Simulation summary

Crystal & Symmetry & Theory & Energy of formation [eV/atom] \\
\hline
Sr₇Ge₂Te₂S₇ & Pmn2₁ & DFT-r2SCAN & -1.90 \\
Ga₃FeO₆ & Cm & DFT-r2SCAN & -1.88 \\
GaMg₂AgS₄ & Pmn2₁ & DFT-r2SCAN & -1.15 \\
Sr₂TeI₂ & P-3m1 & rev-vdW-DF2 & -1.75 \\